When C10H14CuO4 (space group #14) is calculated with r2SCAN+rVV10, the electron density of states mass is 10 m_e, the effective density of conduction states at 300 K is 8.3e+20 per cm³, the distance to the next conduction band of its spin is 0.00 eV, the distance to the conduction bottom of the other spin is 1.13 eV, the hole mass is 21 m_e and the hole density of states mass is 11 m_e.
We ran DFT-r2SCAN on the (001) surface of Ti4IrAg (space group P4/mmm) (ending in half a plane of Ag over Ti) and found that its outer atoms move out from slab middle (Ag) is -0.07 Å.
When TlLaC2O6 (space group #15) is calculated with DFT-r2SCAN, the mean electron effective mass is 3.90 electron masses.
We ran DFT-r2SCAN on RuNbAs (space group #216) and found that its electrons per atom (filled shells, Nb 4d) is 4.1, its band centre from the valence band top (filled shells, Nb 4d) is -2.33 eV, its electrons per atom (filled shells, Ru 4d) is 7.4, its band centre from the valence band top (filled shells, Ru 4d) is -2.59 eV, its electrons per atom (filled shells, As 4s) is 1.5 and its band centre from the valence band top (filled shells, As 4s) is -11.70 eV.
When K3LiPtO4 (space group C2/c) is calculated with DFT-r2SCAN, the field gradient Vzz (Li) is -0.141 ×10²¹ V/m², the field gradient's asymmetry (Li) is 0.33, the quadrupole coupling size (Li) is 0.136 MHz and the highest NQR line (Li) is 0.069 MHz.
When La4PTe2S (space group #10) is calculated with r2SCAN+rVV10, the bulk modulus is 69 GPa.
When CuSbS (space group #31) is calculated with MACE-MPA-0 (machine-learned potential), the lowest optical phonon at the zone centre (negative if imaginary) is 54.62 cm⁻¹.
We ran DFT-r2SCAN on SrCaRh4 (space group F-43m) and found that its mean Bader charge (Sr) is 1.27 e, its mean Bader charge (Ca) is 1.35 e and its mean Bader charge (Rh) is -0.66 e.
We ran DFT-r2SCAN on In3AuSc4 (space group #123) and found that its electrons per atom (filled shells, Sc 3d) is 1.9, its band centre from the Fermi level (filled shells, Sc 3d) is -1.73 eV, its electrons per atom (filled shells, Au 5d) is 9.6, its band centre from the Fermi level (filled shells, Au 5d) is -5.27 eV, its electrons per atom (filled shells, In 5s) is 1.2 and its band centre from the Fermi level (filled shells, In 5s) is -5.95 eV.
We ran DFT-PBEsol on RuCoCaGe2 (space group #119) (remark: without LO-TO splitting) and found that its highest zone-center phonon frequency is 310 cm⁻¹.
We ran optB86b-vdW on Pd2V2C (space group #166) and found that its volume is 12.3 Å³ per atom.
We ran r2SCAN+U+rVV10 on NH4CoBr3 (space group P-1) and found that its energy above hull is 10 meV/atom and its density is 3.63 g/cm³.
When Cr on Li's site in LiH (space group Fm-3m) is calculated with r2SCAN with HSE06 band edges, the transition level above valence band (+5/+4) is 0.16 eV, the transition level below conduction band (+5/+4) is 3.81 eV, the transition level above valence band (+4/+2) is 0.34 eV, the transition level below conduction band (+4/+2) is 3.63 eV, the transition level above valence band (+2/+1) is 2.32 eV and the transition level below conduction band (+2/+1) is 1.65 eV.
When NiBeSi (space group P-62m) is calculated with DFT-r2SCAN, the formation energy is -0.15 eV per atom.
We ran DFT-r2SCAN on the CsCl-type FeTi (221) surface (spin polarization neglected) and found that its work function is 3.97 eV.
We ran r2SCAN+rVV10 on NpAc2Rb3S6 (space group #12) and found that its nearest neighbours (Np–S) is 2.87 Å, its nearest neighbours (Ac–S) is 2.99 Å and its nearest neighbours (Rb–S) is 3.34 Å.
We ran DFT-PBEsol on face-centered cubic metallic lead and found that its Poisson's ratio (Hill average) is 0.381, its longitudinal speed of sound in a polycrystal is 2.346 km/s, its transverse speed of sound in a polycrystal is 1.030 km/s and its elastic Debye temperature is 111.3 K. When it is measured, the Poisson's ratio is 0.42 (296 K, sand cast), the longitudinal speed of sound is 2050 m/s, the transverse speed of sound is 700 m/s (rolled) and the Debye temperature is 102 K (fcc).
When GaAgAt4 (space group #82) is calculated with r2SCAN+rVV10, the volume is 41.2 Å³ per atom.
We ran BEEF-vdW on ordered LaAlSe1.5S0.5 (space group #8) and found that its bulk modulus is 57 GPa.
We ran optB88-vdW on half-Heusler CoZrSb and found that its formation energy is -0.76 eV per atom.
We ran r2SCAN+rVV10 on AuCs3IBr (space group #11) and found that its formation energy is -1.30 eV per atom.
When NiLa2Ba2Te2O12 (space group #148) is calculated with r2SCAN+U, the rms displacement at 298 K (Ba, c) is 0.095 Å, the rms displacement at 298 K (Ba, perpendicular to c) is 0.084 Å, the rms displacement at 298 K (La, c) is 0.071 Å, the rms displacement at 298 K (La, perpendicular to c) is 0.072 Å, the rms displacement at 298 K (Ni, c) is 0.073 Å and the rms displacement at 298 K (Ni, perpendicular to c) is 0.067 Å.
We ran r2SCAN+rVV10 on CrAsSe3 (space group #62) (calculated at 600 K) and found that its lattice thermal conductivity (a) is 0.78 W/(m K), its lattice thermal conductivity (b) is 3.3 W/(m K) and its lattice thermal conductivity (c) is 0.48 W/(m K).
When TlBa2Cu2CmO7 (space group Pmm2) is calculated with r2SCAN+U, the largest spin moment within a sphere is 6.49 μB.